Computed values

At the DFT-r2SCAN level, ScNiPtIn [F-43m, no. 216] shows a bulk modulus B0 of 145 GPa.